Calculated properties

According to Boltzmann equation in r2SCAN+rVV10, Al2PbTe4 in No. 56 (temperature: 300) has a r2SCAN BTE lattice thermal conductivity at 300 K, averaged over x, y and z of 0.36 W/mK, a smallest eigenvalue of the κ_L tensor at 300 K (r2SCAN-BTE) of 0.20 W/mK, a κ_ph anisotropy ratio (max/min, 300 K, r2SCAN-BTE) of 2.85, a ⟨Γ/ω⟩ (phonon BTE, r2SCAN, 300 K) of 5.22 % and a wave-like tunneling fraction of the lattice thermal conductivity at 300 K from the Boltzmann transport equation with r2SCAN of 35.10 %.

According to Boltzmann equation in r2SCAN+rVV10, BiSbSe3S in Cm (temperature: 300) has a r2SCAN BTE lattice thermal conductivity at 300 K, averaged over x, y and z of 1.17 W/mK, a smallest eigenvalue of the κ_L tensor at 300 K (r2SCAN-BTE) of 0.35 W/mK, a κ_ph anisotropy ratio (max/min, 300 K, r2SCAN-BTE) of 6.58, a ⟨Γ/ω⟩ (phonon BTE, r2SCAN, 300 K) of 4.63 % and a wave-like tunneling fraction of the lattice thermal conductivity at 300 K from the Boltzmann transport equation with r2SCAN of 13.92 %.

According to Boltzmann equation in r2SCAN, ZrGeO4 in No. 88 (temperature: 300) has a r2SCAN BTE lattice thermal conductivity at 300 K, averaged over x, y and z of 13.29 W/mK, a lattice thermal conductivity along the least conductive direction at 300 K (r2SCAN) of 9.70 W/mK, a κ_ph anisotropy ratio (max/min, 300 K, r2SCAN-BTE) of 1.57, a ⟨Γ/ω⟩ (phonon BTE, r2SCAN, 300 K) of 1.10 % and a wave-like tunneling fraction of the lattice thermal conductivity at 300 K from the Boltzmann transport equation with r2SCAN of 3.00 %.

At the Boltzmann equation in r2SCAN level, Cd3HgSb3As2P3 in No. 1 shows a r2SCAN BTE lattice thermal conductivity at 300 K, averaged over x, y and z of 1.04 W/mK, a smallest eigenvalue of the κ_L tensor at 300 K (r2SCAN-BTE) of 0.79 W/mK, a κ_ph anisotropy ratio (max/min, 300 K, r2SCAN-BTE) of 1.71, a ⟨Γ/ω⟩ (phonon BTE, r2SCAN, 300 K) of 2.49 % and a wave-like tunneling fraction of the lattice thermal conductivity at 300 K from the Boltzmann transport equation with r2SCAN of 9.61 %.

At the Boltzmann equation in r2SCAN level, GaMg2PN4 in No. 7 (temperature: 300) shows a r2SCAN BTE lattice thermal conductivity at 300 K, averaged over x, y and z of 40.91 W/mK, a smallest eigenvalue of the κ_L tensor at 300 K (r2SCAN-BTE) of 37.95 W/mK, a κ_ph anisotropy ratio (max/min, 300 K, r2SCAN-BTE) of 1.15, a ⟨Γ/ω⟩ (phonon BTE, r2SCAN, 300 K) of 0.56 % and a wave-like tunneling fraction of the lattice thermal conductivity at 300 K from the Boltzmann transport equation with r2SCAN of 0.48 %.

At the Boltzmann equation in r2SCAN level, Ga4Bi2O9 in No. 18 (temperature: 300) shows a r2SCAN BTE lattice thermal conductivity at 300 K, averaged over x, y and z of 1.73 W/mK, a smallest eigenvalue of the κ_L tensor at 300 K (r2SCAN-BTE) of 1.26 W/mK, a κ_ph anisotropy ratio (max/min, 300 K, r2SCAN-BTE) of 1.78, a ⟨Γ/ω⟩ (phonon BTE, r2SCAN, 300 K) of 6.39 % and a wave-like tunneling fraction of the lattice thermal conductivity at 300 K from the Boltzmann transport equation with r2SCAN of 30.54 %.

Measurements on Al2SiO5 (sillimanite, Pnma) find a thermal conductivity of 9.09 W/(m K) (polycrystal, 298 K). According to Boltzmann equation in r2SCAN, Al2SiO5 in I41/amd (temperature: 300) has a r2SCAN BTE lattice thermal conductivity at 300 K, averaged over x, y and z of 18.84 W/mK, a lattice thermal conductivity along the least conductive direction at 300 K (r2SCAN) of 9.40 W/mK, a κ_ph anisotropy ratio (max/min, 300 K, r2SCAN-BTE) of 2.52, a ⟨Γ/ω⟩ (phonon BTE, r2SCAN, 300 K) of 1.60 % and a wave-like tunneling fraction of the lattice thermal conductivity at 300 K from the Boltzmann transport equation with r2SCAN of 5.49 %.

According to Boltzmann equation in r2SCAN, SrB2C8 in Ima2 (temperature: 300) has a r2SCAN BTE lattice thermal conductivity at 300 K, averaged over x, y and z of 47.29 W/mK, a lattice thermal conductivity along the least conductive direction at 300 K (r2SCAN) of 5.41 W/mK, a maximum-to-minimum directional phonon thermal conductivity ratio at 300 K from the r²SCAN functional of 14.4, a mode-averaged phonon linewidth normalized by frequency at 300 K with the r2SCAN meta-GGA of 0.7 % and a wave-like tunneling fraction of the lattice thermal conductivity at 300 K from the Boltzmann transport equation with r2SCAN of 3.22 %.